{"formula": "V5Sb4", "sg": "I4/m", "xc": "r2SCAN", "phonon contribution to the Helmholtz free energy (T = 50 K) [meV atom⁻¹]": 31, "phonon contribution to the Helmholtz free energy (T = 100 K) [meV atom⁻¹]": 28, "phonon contribution to the Helmholtz free energy (T = 200 K) [meV atom⁻¹]": 10, "phonon contribution to the Helmholtz free energy (T = 298 K) [meV atom⁻¹]": -20, "phonon contribution to the Helmholtz free energy (T = 600 K) [meV atom⁻¹]": -152, "phonon contribution to the Helmholtz free energy (T = 1000 K) [meV atom⁻¹]": -386}
{"formula": "ZnIn4P4S", "sg": "R3m", "xc": "r2SCAN+rVV10", "phonon contribution to the Helmholtz free energy (T = 50 K) [meV atom⁻¹]": 37, "phonon contribution to the Helmholtz free energy (T = 100 K) [meV atom⁻¹]": 33, "phonon contribution to the Helmholtz free energy (T = 200 K) [meV atom⁻¹]": 15, "phonon contribution to the Helmholtz free energy (T = 298 K) [meV atom⁻¹]": -13, "phonon contribution to the Helmholtz free energy (T = 600 K) [meV atom⁻¹]": -142, "phonon contribution to the Helmholtz free energy (T = 1000 K) [meV atom⁻¹]": -370}